When hexagonal Mn-Fe compound MnFe3 (P63/mmc) is calculated with r2SCAN, the principal EFG component Vzz at the Mn site is -0.66 ×10²¹ V/m², the electric field gradient asymmetry η at the manganese nucleus is 0.00, the modulus of the manganese nuclear quadrupole coupling e²Qq/h is 5.24 MHz, the highest nuclear quadrupole resonance frequency of manganese is 1.57 MHz, the principal EFG component Vzz at the Fe site is -2.40 ×10²¹ V/m² and the electric field gradient asymmetry η at the iron nucleus is 0.67. When Co3Ni3Cu (P63/m) is calculated with r2SCAN, the principal EFG component Vzz at the Co site is -1.75 ×10²¹ V/m², the electric field gradient asymmetry η at the cobalt nucleus is 0.20, the modulus of the cobalt nuclear quadrupole coupling e²Qq/h is 17.8 MHz, the highest nuclear quadrupole resonance frequency of cobalt is 3.79 MHz, the principal EFG component Vzz at the Ni site is 1.34 ×10²¹ V/m² and the electric field gradient asymmetry η at the nickel nucleus is 0.55. We ran r2SCAN on hexagonal calcium nickel silicide (CaNi2Si) (P63/mmc) and found that its principal EFG component Vzz at the Ca site is -3.87 ×10²¹ V/m², its electric field gradient asymmetry η at the calcium nucleus is 0.00, its modulus of the calcium nuclear quadrupole coupling e²Qq/h is 3.82 MHz, its highest nuclear quadrupole resonance frequency of calcium is 0.819 MHz, its principal EFG component Vzz at the Ni site is 3.89 ×10²¹ V/m² and its electric field gradient asymmetry η at the nickel nucleus is 0.00. We ran r²SCAN+rVV10 on orthorhombic potassium copper vanadium selenide (K2CuVSe4) (Fddd) and found that its principal EFG component Vzz at the Se site is -7.50 ×10²¹ V/m² and its electric field gradient asymmetry η at the selenium nucleus is 0.87. We ran r²SCAN+U on orthorhombic CaNi2O(PO4)2 (Pnma) and found that its principal EFG component Vzz at the Ca site is 2.40 ×10²¹ V/m², its electric field gradient asymmetry η at the calcium nucleus is 0.87, its modulus of the calcium nuclear quadrupole coupling e²Qq/h is 2.37 MHz and its highest nuclear quadrupole resonance frequency of calcium is 0.466 MHz. We ran r2SCAN on tetragonal W-Pt-Ga compound WPt6Ga (P4/mmm) and found that its principal EFG component Vzz at the Ga site is 0.84 ×10²¹ V/m², its electric field gradient asymmetry η at the gallium nucleus is 0.00, its modulus of the gallium nuclear quadrupole coupling e²Qq/h is 3.47 MHz and its highest nuclear quadrupole resonance frequency of gallium is 1.74 MHz. We ran r2SCAN on tetragonal Ca-Mg-Rh compound CaMg4Rh2 (P42/mnm) and found that its principal EFG component Vzz at the Ca site is 1.69 ×10²¹ V/m², its electric field gradient asymmetry η at the calcium nucleus is 0.97, its modulus of the calcium nuclear quadrupole coupling e²Qq/h is 1.67 MHz, its highest nuclear quadrupole resonance frequency of calcium is 0.322 MHz, its principal EFG component Vzz at the Mg site is 1.53 ×10²¹ V/m² and its electric field gradient asymmetry η at the magnesium nucleus is 0.33. We ran r2SCAN on cubic Hf-Ta-Fe compound HfTaFe4 (F-43m) and found that its principal EFG component Vzz at the Hf site is 0.00 ×10²¹ V/m², its principal EFG component Vzz at the Ta site is 0.00 ×10²¹ V/m², its principal EFG component Vzz at the Fe site is -4.70 ×10²¹ V/m² and its electric field gradient asymmetry η at the iron nucleus is 0.00. When CsHgTaCl6 (P312) is calculated with r²SCAN+rVV10, the principal EFG component Vzz at the Cs site is 3.55 ×10²¹ V/m², the electric field gradient asymmetry η at the cesium nucleus is 0.00, the modulus of the cesium nuclear quadrupole coupling e²Qq/h is 0.295 MHz, the highest nuclear quadrupole resonance frequency of cesium is 0.063 MHz and the electric field gradient asymmetry η at the tantalum nucleus is 0.00. We ran r2SCAN on orthorhombic titanium iron boride (Ti2FeB2) (Cmmm) and found that its principal EFG component Vzz at the B site is 0.08 ×10²¹ V/m², its electric field gradient asymmetry η at the boron nucleus is 0.57, its modulus of the boron nuclear quadrupole coupling e²Qq/h is 0.083 MHz and its highest nuclear quadrupole resonance frequency of boron is 0.044 MHz. When rhombohedral nickel telluride (Ni3Te2) (R32) is calculated with r2SCAN, the principal EFG component Vzz at the Ni site is 2.17 ×10²¹ V/m², the electric field gradient asymmetry η at the nickel nucleus is 0.87, the modulus of the nickel nuclear quadrupole coupling e²Qq/h is 8.51 MHz, the highest nuclear quadrupole resonance frequency of nickel is 4.76 MHz, the principal EFG component Vzz at the Te site is 2.18 ×10²¹ V/m² and the electric field gradient asymmetry η at the tellurium nucleus is 0.00. When orthorhombic Ba-Sr-Ga-Sn compound Ba2SrGa2Sn2 (Immm) is calculated with r2SCAN, the principal EFG component Vzz at the Ba site is 2.42 ×10²¹ V/m², the electric field gradient asymmetry η at the barium nucleus is 0.86, the modulus of the barium nuclear quadrupole coupling e²Qq/h is 13.8 MHz, the highest nuclear quadrupole resonance frequency of barium is 7.71 MHz, the principal EFG component Vzz at the Sr site is 0.61 ×10²¹ V/m² and the electric field gradient asymmetry η at the strontium nucleus is 0.81.